{"formula": "LaCu4Au8", "sg": "I4/mmm, tetragonal", "xc": "r²SCAN", "plasma frequency [eV]": 4.66, "r.m.s. Fermi speed [×10⁵ m/s]": 7.24, "ρλ [×10⁻¹⁶ Ω m²]": 17.2, "ħω_p,min [eV]": 3.96, "max. plasma freq. [eV]": 4.98, "product of resistivity and electron mean free path along the most favourable axis [×10⁻¹⁶ Ω m²]": 15.6}
{"formula": "NaPuGe2Br8", "sg": "P2/m", "xc": "r²SCAN+rVV10", "energy above the ground-state hull [meV per atom]": 46, "atomization energy per atom [eV per atom]": 3.25, "density ρ [g/cm³]": 4.71, "E_form (SOC) [eV per atom]": -1.169}
{"formula": "Y2Ga8Al", "sg": "P4/mmm, tetragonal", "xc": "r²SCAN", "interband ε_2 at 0.5 eV": 173, "interband ε_2 at 0.75 eV": 92, "interband ε_2 at 1 eV": 59, "interband ε_2 at 1.25 eV": 42, "interband ε_2 at 1.5 eV": 37, "interband ε_2 at 2 eV": 28}
{"formula": "Rb2AgAs3Se6", "sg": "P21/c", "case": "interstitial Se, in the growth that favours it most", "xc": "r²SCAN+rVV10 with HSE06 band edges", "remark": "further charges may be stable", "formation energy E_f of the defect with charge 0 for a Fermi level at the top of the valence band [eV]": 0.81, "formation energy E_f of the defect with charge -1 for a Fermi level at the top of the valence band [eV]": 2.18, "formation energy E_f of the defect with charge -2 for a Fermi level at the top of the valence band [eV]": 3.47}
{"formula": "MFM-300(V(IV)) (C16H6O10V2)", "xc": "r²SCAN+rVV10", "magnetic transition temperature (MFA) [K]": 123, "Weiss temperature [K]": 123, "width of the magnon spectrum [meV]": 133}
{"formula": "HfZrMo2", "sg": "Fm-3m, cubic", "xc": "G₀W₀@r²SCAN", "τ_e at 2 eV (G₀W₀) [fs]": 7.0, "inelastic mean free path (IMFP) of 2 eV electrons from G₀W₀ [nm]": 4.4, "inelastic mean free path (IMFP) of 5 eV electrons from G₀W₀ [nm]": 1.1, "hot-hole lifetime at 2 eV (G0W0) [fs]": 2.4, "inelastic scattering length of holes at 2 eV in the G0W0 approximation [nm]": 0.9}
{"formula": "La4NiPd3", "sg": "Pmm2, orthorhombic", "xc": "r²SCAN", "optical absorption per unit volume of a small spherical particle in water between 400 and 700 nm [μm²/μm³]": 18, "optical absorption per unit volume of a small spherical particle in water between 700 and 1350 nm [μm²/μm³]": 6.9}
{"formula": "Ca2Mn2O2SeS", "sg": "Cm, monoclinic", "xc": "r²SCAN", "EFG tensor eigenvalue V_zz for Se [×10²¹ V/m²]": -4.75, "asymmetry parameter of the electric field gradient at Se": 0.77, "EFG tensor eigenvalue V_zz for S [×10²¹ V/m²]": -1.90, "asymmetry parameter of the electric field gradient at S": 0.30, "absolute value of eQV_zz/h at the sulfur nucleus [MHz]": 3.19, "maximum sulfur nuclear quadrupole resonance (NQR) frequency [MHz]": 1.62}
{"formula": "Ba4PtO6", "sg": "R-3c", "case": "In substituting for Pt, 1 in 4", "xc": "HSE", "remark": "doubtful", "net spin magnetisation per cell [μB]": 1}
{"formula": "MgAu2Ga(10-12) slab", "sg": "P63/mmc, hexagonal", "case": "top layer a half layer of Au, then MgAu", "xc": "r²SCAN", "WF [eV]": 4.1}
{"formula": "Y2AgAuS4", "sg": "P-6m2, hexagonal", "xc": "r²SCAN+rVV10", "m_e* (∥ ab) [m_e]": 0.92, "electron effective mass along c [m_e]": 0.44}
{"formula": "Na3Gd(CO3)3", "sg": "Ama2, orthorhombic", "xc": "r²SCAN and HSE06", "frequency of the strongest IR mode [1/cm]": 1473, "integrated molar absorption coefficient of the strongest IR band [km/mol]": 2800, "sum of infrared (IR) band intensities [km/mol]": 10462, "highest infrared-active longitudinal optical mode frequency [1/cm]": 1607}
{"formula": "Yb(OH)2Cl", "sg": "Pnma", "case": "at 300 K", "xc": "r²SCAN+rVV10", "lattice heat conductivity [W m-1 K-1]": 4.8, "k_L (no isotope scattering) [W m-1 K-1]": 4.9, "lattice thermal conductivity at a grain size of 100 nm [W m-1 K-1]": 3.5, "phononic thermal diffusivity [mm²/s]": 2.0, "heat capacity at constant volume (C_v) [MJ/(m³ K)]": 2.43}
{"formula": "NbNi2(0 0 1) slab", "sg": "I4/mmm, tetragonal", "case": "3.9 Å thick film", "xc": "HSEsol", "remark": "doubtful: it includes the strain energy of another functional's geometry", "surface energy per unit area [J/m²]": 2.9}
{"formula": "Ag2Al2Te3Se", "sg": "C2, monoclinic", "case": "Mn_Al", "xc": "r²SCAN+rVV10 with HSE06 band edges", "remark": "further charges may be stable", "acceptor level (0/-) above E_v [eV]": 0.24, "acceptor level (0/-) below E_c [eV]": 1.82}
{"formula": "CaAu3Sn", "sg": "P4/nmm, tetragonal", "xc": "r²SCAN", "EFG tensor eigenvalue V_zz for Ca [×10²¹ V/m²]": 1.00, "asymmetry parameter of the electric field gradient at Ca": 0.00, "absolute value of eQV_zz/h at the calcium nucleus [MHz]": 0.986, "maximum calcium nuclear quadrupole resonance (NQR) frequency [MHz]": 0.211, "EFG tensor eigenvalue V_zz for Sn [×10²¹ V/m²]": 2.40, "asymmetry parameter of the electric field gradient at Sn": 0.00}